We ran DFT (PBEsol) on YCuW2O8 [P-1] and found that its unit-cell volume (12 atoms) is 152.5 Å³.

When Ca(OH)2·H2O [Pmm2] is calculated with r2SCAN+D3, the unit-cell volume is 66.88 Å³, the number of atoms in the cell is 8 and the volume per atom is 8.360 Å³.

When Ti3O2 [R-3c] is calculated with r2SCAN meta-GGA, the unit-cell volume (hexagonal axes, Z = 6) is 333.0 Å³.

When TaNiCu2 [P4mm] is calculated with DFT (PBEsol), the unit-cell volume is 50.55 Å³ and the number of formula units Z is 1.

When Rh2MnGa [Fm-3m] is calculated with DFT (PBEsol), the unit-cell volume (16 atoms) is 214.8 Å³.

When ScAgTe2 [P-421m] is calculated with r2SCAN+D3(BJ), the unit-cell volume is 210.1 Å³, the number of atoms in the cell is 8 and the volume per atom is 26.26 Å³.

We ran r2SCAN meta-GGA on Mo36N19 [Cm] and found that its unit-cell volume is 1304 Å³ and its number of atoms in the cell is 110.

We ran HSE06+D3(BJ) on VSSe [P3m1] and found that its unit-cell volume (12 atoms) is 210.4 Å³.